Simulation summary

Crystal	Space group	System	Method	Maximum host-atom displacement [angstrom]
Cd2ZnSSe2	Pm	neutral Zn interstitial, 48-atom cell	DFT-r2SCAN	0.311
NaCl-type lanthanum monosulfide	-	neutral interstitial H atom, 32 atoms/cell	DFT-r2SCAN	0.164
trigonal C2TaV	P3	neutral native C interstitial, 36 atoms/cell	DFT-r2SCAN	0.171
tetragonal Cd4CsP3	P4/mmm	neutral native Cd interstitial, 32 atoms/cell	DFT-r2SCAN	0.341
tetragonal KReO4 (potassium perrhenate)	I41/a	neutral native O interstitial, 24 atoms/cell	DFT-r2SCAN	0.675
TaNbN2	P-3m1	neutral N interstitial, 36-atom cell	DFT-r2SCAN	0.623